Compound & Symmetry & Method & Result \\
\hline
rhombohedral ZnAs$_{2}$Te & R3m, no. 160 & r2SCAN+D3(BJ) & unit cell volume (hexagonal axes, 12 atoms) 297.6 Å³ \\
rhombohedral Hf$_{3}$Fe$_{4}$Al & R$\bar{3}$m, no. 166 & r2SCAN+rVV10 & conventional cell volume (hexagonal axes, 24 atoms) 338.8 Å³ \\